Simulation summary

rhombohedral Sc8CO3N3 in R-3m, #166, (10-11)-oriented surface, terminated by half a plane of O2N over 4 Sc
functional: DFT (r2SCAN)
mean tensile surface stress (τ11 + τ22)/2: -1.3 N/m